Al2SiSe in I-42d, (110) surface by r2SCAN+rVV10 -> surface ionization energy 5.31 eV